Task: estimate the r²SCAN result for the Hf2(CN2)N2(10-10) surface [P-3m1] (outermost layer a half-occupied layer of CN2, subsurface HfN).
Answer: calculated surface bandgap Eg 2.12 eV

Q: What does r²SCAN give for barium scandium oxide (Ba2Sc2O5) [P4/mmm]?
A: The valence-band hole effective mass within the ab plane is 1.0 m_e.

Task: estimate the r2SCAN+rVV10 and r2SCAN result for Sr2ZnSbAs [Cmc21].
Answer: C44 17.0 GPa, C55 35.8 GPa and C66 35.1 GPa

Q: What does r2SCAN+U give for VOF2 [Cc]?
A: The valence-band effective DOS at 300 K is 8.2e+20 cm^-3, the energy separation to the next valence band of the same spin is 0.00 eV and the energy offset to the valence-band maximum of the other spin channel is 0.16 eV.

Task: estimate the r2SCAN+rVV10 result for Na2ZnSn2S6 [Fdd2].
Answer: calculated band gap Eg 2.2 eV
Experimentally, it has a band gap of 2.71 eV (orthorhombic).

Task: estimate the r2SCAN+rVV10 result for cesium barium copper chloride (Cs2BaCu2Cl6) [C2/m].
Answer: calculated direct band gap 2.83 eV

Q: What does SevenNet-l3i5+D3(BJ) (machine-learned potential) give for ZnHgSe2 [P3m1]?
A: The lowest zone-centre optic mode frequency (negative when imaginary) is 18.29 cm-1.

Task: estimate the HSE result for the Co-Zn compound CoZn2 [P-3m1].
Answer: lowest zone-centre optic mode frequency (negative when imaginary) 85.82 cm-1

Q: What does HSE give for Cd5GeCl12 [C2/m]?
A: The calculated band gap Eg is 4.0 eV.

Q: What does r²SCAN give for amorphous Co66B29Y5 (remark: a learned potential made the glass)?
A: The density ρ is 7.703 g/cm³ and the formation energy per atom (E_form) is -0.057 eV per atom.

Task: estimate the HSE result for O on F's site next to a vacancy of F in CaF2 [Fm-3m] (remark: the host may rearrange around O_F–v_F(+2)).
Answer: total magnetic moment in charge state +2 0 Bohr magnetons

Task: estimate the EAM (force field) result for the Mo-Ni-Al compound MoNiAl2 [Fm-3m] ((001) plane strained biaxially by +3%, remaining dimensions unchanged).
Answer: lowest zone-centre optic mode frequency (negative when imaginary) 151.4 cm-1

Q: What does r2SCAN+rVV10 give for thallium mercury tin selenide (Tl2HgSnSe4) [I-42m]?
A: The density ρ is 7.76 g/cm³, the energy above the convex hull of competing phases is -14 meV atom⁻¹ and the cohesive energy per atom is 2.90 eV per atom.
Experiment gives it a density of 7.7871 g/cm³ (tetragonal, X-ray density).

Q: What does r2SCAN+rVV10 give for barium phosphide (BaP3) [P21/c]?
A: The electric field gradient (EFG) Vzz at barium nuclei is -5.44 ×10²¹ V/m², the Ba-site field-gradient asymmetry parameter is 0.35, the magnitude of e²qQ/h at the Ba site is 31.0 MHz and the maximum barium nuclear quadrupole resonance (NQR) frequency is 15.8 MHz.

Q: What does PBEsol+DMFT give for a neutral vacant selenium site (Va_Se) (next to 3 V) in platinum vanadium selenide (PtV2Se6) [C2/m] (periodic cell with 27 atoms)?
A: The highest long-lived on-site d-electron moment in the paramagnetic (PM) phase is 1.213 Bohr magnetons and the largest instantaneous d-electron local moment is 2.138 Bohr magnetons.

Q: What does r²SCAN give for the Mg-Ni-Ru-Al compound MgNiRuAl [F-43m]?
A: The elastic shear modulus is 94.7 GPa, the Young's modulus is 237 GPa, the Poisson coefficient is 0.25, the density ρ is 6.65 g/cm³, the bulk modulus (K) is 158 GPa and the universal anisotropy is 0.13.

Q: What does HSE give for potassium silver plutonium sulfide (KAgPuS3) [P21/m]?
A: The calculated direct band gap is 1.05 eV.

Q: What does r²SCAN give for the Ca-La-Pd compound CaLaPd10 [Pmmm] (remark: metallic, and in good metals electrons carry most of the heat)?
A: The B/G is 2.68, the longitudinal acoustic velocity is 4.60 km/s, the transverse wave speed cT is 2.30 km/s, the average acoustic velocity is 2.57 km/s, the Debye temperature θD is 292 K and the minimal lattice thermal conductivity (k_min) is 0.74 W m⁻¹ K⁻¹.

Task: estimate the r2SCAN shifted to the HSE06 gap result for CaGe2F6 [C2/c].
Answer: real part of the refractive index for E ∥ b at 589 nm 1.50, RI at 589 nm (9° from the c axis) 1.51 and principal refractive index at 589 nm (axis close to the bc-plane normal) 1.58

Task: estimate the GGA-PBEsol result for Cu2NiO2 [C2/c] (spins 90° spiral).
Answer: average nearest-neighbour interatomic distance 1.849 Å

Task: estimate the SevenNet-0 (machine-learned potential) result for the Ni-In compound NiIn6 [P4/mmm].
Answer: lowest zone-centre optic mode frequency (negative when imaginary) -26.82 cm-1

Task: estimate the r²SCAN result for magnesium nickel silicide (Mg3Ni4Si4) [Immm].
Answer: elastic shear modulus 58 GPa and Young's modulus 152 GPa

Task: estimate the r2SCAN+rVV10 result for Th2AsON [P3m1].
Answer: bulk modulus K 139 GPa

Q: What does r²SCAN give for the Ti-Cu-Zn compound Ti2CuZn3 [Fmmm]?
A: The plasma frequency is 3.47 eV, the rms band velocity at the Fermi level is 3.96 ×10⁵ m/s, the interconnect figure of merit ρλ is 17.4 ×10⁻¹⁶ Ω m², the lowest Drude plasma frequency is 2.41 eV, the largest principal plasma frequency is 4.84 eV and the ρλ product along the best axis is 9.58 ×10⁻¹⁶ Ω m².

Q: What does r2SCAN+rVV10 give for Ge5SbTe4 [I4/mmm]?
A: The plasma frequency is 3.77 eV, the rms band velocity at the Fermi level is 6.26 ×10⁵ m/s, the interconnect figure of merit ρλ is 25.2 ×10⁻¹⁶ Ω m², the lowest Drude plasma frequency is 2.87 eV, the largest principal plasma frequency is 4.15 eV and the ρλ product along the best axis is 21.8 ×10⁻¹⁶ Ω m².

Task: estimate the PBEsol+DMFT result for Cu2PbS2Te [Imm2] (at a pressure of 0.5 GPa).
Answer: calculated band gap Eg 0.0 eV

Task: estimate the r2SCAN+rVV10 with HSE06 band edges result for an arsenic atom occupying a germanium lattice site (AsGe) in PdGeO4 [C2/m] (remark: further charges may be stable).
Answer: ZPL energy for hole capture by the 0 charge state 2.08 eV, E_rel (h⁺ capture at q = 0) 0.69 eV, average phonon energy for hole capture in charge state 0 58 meV, lower bound on the electron–phonon coupling strength (Huang–Rhys S) for hole capture at defect charge 0 12.0, classical hole capture barrier from the configuration coordinate diagram (initial charge 0) 0.69 eV and peak emission energy Eem for hole capture at charge 0 (if radiative) 1.38 eV

Task: estimate the r2SCAN+rVV10 result for rubidium platinum protactinium selenide (RbPtPaSe3) [Cmcm].
Answer: ΔE_hull 10 meV atom⁻¹, cohesive energy per atom 5.00 eV per atom, density ρ 7.79 g/cm³ and formation enthalpy with spin-orbit coupling -1.344 eV per atom

Task: estimate the rev-vdW-DF2 result for BaAsF [Cmcm] (+2% biaxial strain in the (001) plane).
Answer: volume 25 Å^3/atom

Q: What does r²SCAN give for yttrium scandium silver nitride (Y2ScAgN) [P4/mmm]?
A: The occupation n_4d per Y atom is 2.0, the centre of gravity of the occupied Y 4d states with respect to the Fermi energy is -1.98 eV, the occupation n_3d per Sc atom is 1.6, the centre of gravity of the occupied Sc 3d states with respect to the Fermi energy is -2.11 eV, the occupation n_4d per Ag atom is 9.7 and the centre of gravity of the occupied Ag 4d states with respect to the Fermi energy is -4.81 eV.

Q: What does r²SCAN give for Mg2Ni6BC [Fm-3m]?
A: The density ρ is 6.38 g/cm³.

Q: What does WC give for scandium zirconium vanadium arsenide (ScZrV2As2) [I4mm]?
A: The calculated band gap Eg is 0.0 eV.